Calculated properties

r2SCAN+rVV10 run on BSeF [No. 160], at T = 300 K finished: median speed of heat-carrying phonons along the highest-κ direction = 3.2 km/s
r2SCAN meta-GGA run on β-AgVO3 [Cm], at 300 K finished: median speed of heat-carrying phonons along the highest-κ direction = 2.1 km/s, κ-weighted median phonon lifetime for transport along the most conductive direction = 0.33 ps